| compound | space group | method | remark | result |
|---|---|---|---|---|
| Co3PdC | No. 221 | HSE06 | - | unit cell volume (Z = 1) 57.00 Å³ |
| MgHgZnSe3 | No. 156 | PBEsol+D3(BJ) | - | conventional cell volume (Z = 1) 149.9 Å³ |
| isoferroplatinum (FePt3) | - | LAK | - | unit cell volume (Z = 1) 61.60 Å³ |
| Li2Ni3Si3O10 | No. 15 | r²SCAN+U | - | unit-cell volume (Z = 4) 735.8 Å³ |
| Na4TiP2O9 | Cmme | r²SCAN | - | unit cell volume (64 atoms) 822.5 Å³; volume per atom 12.85 Å³ |
| BaSrCaRuO6 | No. 216 | LDA | not the ground state; doubtful | volume of the unit cell 539.2 Å³; number of formula units Z 4 |
| BaNd2Ti3O10 | P21/m | r²SCAN+D4 | it relaxed far from the starting structure | unit cell volume (Z = 4) 835.2 Å³; volume per atom 13.05 Å³ |
| Au2S | No. 224 | WC | - | conventional cell volume (6 atoms) 145.7 Å³ |
| Mo5Pt3 | No. 65 | HSE03 | - | cell volume 241.3 Å³; number of formula units Z 2 |
| TiZr2Ta5Si4 | No. 35 | PBEsol | - | cell volume V (24 atoms) 393.5 Å³ |
| CeCo3B2 | No. 191 | vdW-DF3-opt2 | - | unit cell volume 65.16 Å³; number of formula units Z 1 |
| LuRh3C | No. 221 | r²SCAN | - | cell volume (5 atoms) 69.85 Å³ |
| Pb2CaWO6 | No. 87 | MACE-MPA-0 (machine-learned potential) | - | cell volume V (Z = 2) 293.0 Å³ |
| K4Na2PBi | No. 38 | MACE-MPA-0 (machine-learned potential) | - | conventional cell volume 568.6 Å³; number of formula units Z 2 |
| In3AlAs4 | No. 38 | PBEsol | - | unit cell volume (16 atoms) 427.6 Å³ |
| TaV2N3 | No. 155 | PET-MAD-S 1.6 (machine-learned potential) | - | cell volume V (hexagonal axes, 18 atoms) 168.9 Å³; volume per atom 9.383 Å³ |